* Fr2PdF6 (Fm-3m): r2SCAN onset of strong absorption (10 per μm) 4.256 eV, reflectance at 589 nm 6.965 %, refractive index at 589 nm 1.717, extinction coefficient at 589 nm 0.000, refractive index at 193 nm 0.421, extinction coefficient at 193 nm 0.204
* tetragonal MgPb3S2SeTe (No. 107), +0.8% uniaxial strain along [110]: HSE06 onset of strong absorption (10 per μm) 2.043 eV, reflectance at 589 nm 41.24 %, refractive index at 589 nm 4.502, extinction coefficient at 589 nm 0.610, refractive index at 193 nm 1.364, extinction coefficient at 193 nm 1.901
* monoclinic NaZrPO5 (No. 15), +3.6% biaxial strain in the (001) plane: mBJ onset of strong absorption (10 per μm) 5.404 eV, reflectance at 589 nm 6.452 %, refractive index at 589 nm 1.681, extinction coefficient at 589 nm 0.000, refractive index at 193 nm 1.649
* monoclinic Ca2Si3O8 (No. 12), -1% biaxial strain in the (001) plane: r2SCAN onset of strong absorption (10 per μm) 6.875 eV, reflectance at 589 nm 7.695 %, refractive index at 589 nm 1.768, extinction coefficient at 589 nm 0.000, refractive index at 193 nm 2.049, extinction coefficient at 193 nm 0.086
* tetragonal selenium(VI) oxide (No. 114): HSE06+D3(BJ) onset of strong absorption (10 per μm) 5.115 eV, reflectance at 589 nm 8.652 %, refractive index at 589 nm 1.833, extinction coefficient at 589 nm 0.000, refractive index at 193 nm 1.887, extinction coefficient at 193 nm 1.011
* hexagonal CuBiO2 (No. 194): r2SCAN onset of strong absorption (10 per μm) 2.338 eV, reflectance at 589 nm 24.97 %, refractive index at 589 nm 2.994, extinction coefficient at 589 nm 0.101, refractive index at 193 nm 1.622, extinction coefficient at 193 nm 1.676
* monoclinic FrNa2LiCu2P2 (No. 12): B3PW91 onset of strong absorption (10 per μm) 2.362 eV, reflectance at 589 nm 28.72 %, refractive index at 589 nm 3.295, extinction coefficient at 589 nm 0.211, refractive index at 193 nm 1.500, extinction coefficient at 193 nm 1.680
* hexagonal barium difluoride (No. 194): r2SCAN onset of strong absorption (10 per μm) 7.674 eV, reflectance at 589 nm 5.761 %, refractive index at 589 nm 1.632, extinction coefficient at 589 nm 0.000, refractive index at 193 nm 1.815, extinction coefficient at 193 nm 0.000 [measured: BaF2 (Fm-3m): refractive index 1.49 (at 325 nm)]
* triclinic CaGe2O5: r2SCAN onset of strong absorption (10 per μm) 5.035 eV, reflectance at 589 nm 9.763 %, refractive index at 589 nm 1.909, extinction coefficient at 589 nm 0.000, refractive index at 193 nm 2.176, extinction coefficient at 193 nm 0.377